Computed values

MACE-MPA-0 (machine-learned potential) gives Mn₃GeC (I4/mcm) a volume of the conventional unit cell (Z = 4) of 223.2 Å³. r²SCAN+D3(BJ)-ATM gives HfZr₃Au₂ (P4mm) a volume of the conventional unit cell of 124.5 Å³, a number of formula units Z of 1 and a volume per atom of 20.75 Å³. DFT-r2SCAN predicts that MoFe₂ScN (P4/mmm) has a unit cell volume (5 atoms) of 64.41 Å³ and a volume per atom of 12.88 Å³. r²SCAN+rVV10 predicts that Hg2TeO4 (C2/c) has a conventional cell volume (28 atoms) of 462.8 Å³. PBE+D3 gives GdB6 (Pm-3m) a unit cell volume of 67.90 Å³, a number of formula units Z of 1 and a volume per atom of 9.700 Å³. DFT-r2SCAN gives SrRhPdSn₂ (I4̄m2) a unit-cell volume of 233.9 Å³, a number of atoms in the cell of 10 and a volume per atom of 23.39 Å³. DFT-r2SCAN predicts that Sn₇Ge₃O₂₀ (P2/c) has a conventional cell volume (60 atoms) of 661.2 Å³ and a volume per atom of 11.02 Å³. WC gives YAgCuIn (F4̄3m) a cell volume V (16 atoms) of 304.2 Å³.